Calculated properties

r2SCAN run on TiRuSn [Pnma, no. 62] finished: magnetic polarization J = 0.095 T, spin polarization at the Fermi level = -3 %
r2SCAN run on CoB [I41/amd] finished: magnetic polarization J = 0.23 T, spin polarization at the Fermi level = -26 %
r²SCAN+U run on WO2 [Fm-3m, no. 225] finished: magnetic polarization J = 0.77 T
r2SCAN run on Cr3GaC2 [P63/mmc, no. 194] finished: magnetic polarization J = 0.41 T, spin polarization at the Fermi level = -13 %
r2SCAN run on Eu3UO6 [R-3] finished: magnetic polarization J = 1.39 T, spin polarization at the Fermi level = 100 %
r²SCAN+U run on Fr2KVF6 [R-3m, no. 166] finished: magnetic polarization J = 0.12 T
r2SCAN run on LaY3Ag4 [P4/mmm] finished: magnetic polarization J = 0.006 T, spin polarization at the Fermi level = 3 %
r²SCAN+rVV10 run on C18H22CoN4O16 [P-1, no. 2] finished: magnetic polarization J = 0.059 T
r²SCAN+U run on Ca3Ni2Si4O14 [C2/c, no. 15] finished: magnetic polarization J = 0.089 T
r²SCAN+U run on Ca2Cu(PO4)2 [P-1, no. 2] finished: magnetic polarization J = 0.069 T
r2SCAN run on Ta3MnRu2 [Cmmm, no. 65] finished: magnetic polarization J = 0.099 T, spin polarization at the Fermi level = 45 %
r2SCAN run on La3Ga3Si [Imm2] finished: magnetic polarization J = 0.068 T, spin polarization at the Fermi level = 32 %
r²SCAN+U run on Ba2GdUO6 [C2/m, no. 12] finished: magnetic polarization J = 0.56 T
r²SCAN+U run on MgMn3O7 [R-3, no. 148] finished: magnetic polarization J = 0.88 T
r2SCAN run on Ba3ScSn2O9 [P-3m1, no. 164] finished: magnetic polarization J = 0.054 T, spin polarization at the Fermi level = -91 %
r²SCAN+rVV10 run on RbFePuS3 [P21/m, no. 11] finished: magnetic polarization J = 0.072 T, spin polarization at the Fermi level = 100 %
r²SCAN+rVV10 run on CrNbS5 [P21/m] finished: magnetic polarization J = 0.24 T, spin polarization at the Fermi level = 54 %
r2SCAN run on Y2Ag2US6 [C2/m, no. 12] finished: magnetic polarization J = 0.084 T
r2SCAN run on CrNiIr2 [P4/mmm, no. 123] finished: magnetic polarization J = 0.35 T, spin polarization at the Fermi level = 37 %
r2SCAN run on Ta2WCo9 [P4/mmm, no. 123] finished: magnetic polarization J = 0.37 T, spin polarization at the Fermi level = -86 %
r²SCAN+U run on AgNiNpO6 [P-31c, no. 163] finished: magnetic polarization J = 0.008 T, spin polarization at the Fermi level = 12 %
r2SCAN run on ScMnPt2 [I4/mmm, no. 139] finished: magnetic polarization J = 0.81 T, spin polarization at the Fermi level = -19 %
r²SCAN+U run on K3UCl7 [Cm, no. 8] finished: magnetic polarization J = 0.067 T
r2SCAN run on LiAgRhCl6 [P-31c] finished: magnetic polarization J = 0.061 T, spin polarization at the Fermi level = -67 %